* AuAgCs2Cl6 in P-1: r²SCAN+rVV10 unit cell volume (20 atoms) 564.4 Å³
* FeTi2LaO6 in R3: DFT-PBEsol unit cell volume (hexagonal axes, 30 atoms) 336.8 Å³
* C4H8CuN2O4 in P21/c: HSE06+D3 unit cell volume (Z = 4) 628.3 Å³, volume per atom 8.267 Å³
* HgCdSr4As4 in Cm: PET-OMat-S (machine-learned potential) unit cell volume 591.0 Å³, number of formula units Z 2
* Mg2PdO4 in Cmmm: vdW-DF3-opt1 unit cell volume (14 atoms) 152.3 Å³
* Sc4SeS3Te2 in Cm: r²SCAN+rVV10 unit cell volume (20 atoms) 485.3 Å³, volume per atom 24.27 Å³
* Ti2S2Te in I41md: DFT-PBE unit cell volume (20 atoms) 456.7 Å³
* tetragonal InTlTe2: BLYP unit cell volume 633.9 Å³, number of atoms in the cell 16, volume per atom 39.62 Å³
* AlPd2NaO6 in R3: r²SCAN+rVV10 unit cell volume (hexagonal axes, 30 atoms) 308.4 Å³
* MgCoO2 in R-3m: DFT-PBE unit cell volume (hexagonal axes, 12 atoms) 114.1 Å³, volume per atom 9.508 Å³
* half-Heusler SnCoTi: rev-vdW-DF2 unit cell volume (12 atoms) 206.5 Å³, volume per atom 17.21 Å³
* In2CoAgAu2 in C2: DFT (LDA) (remark: not the ground state; doubtful) unit cell volume 206.2 Å³, number of formula units Z 2
* Pb5Sr3O8 in I4mm: DFT-r2SCAN unit cell volume 603.3 Å³, number of atoms in the cell 32, volume per atom 18.85 Å³
* tetragonal SrSnO3 in I4/mcm: DFT (LDA) unit cell volume (20 atoms) 259.3 Å³
* Sn4S6TeSe in Pm: PBEsol+D3(BJ) unit cell volume 271.7 Å³, number of atoms in the cell 12, volume per atom 22.64 Å³
* Cs2FrI3Cl6 in C2/m: PET-MAD-S 1.6 (machine-learned potential) unit cell volume 857.3 Å³, number of atoms in the cell 24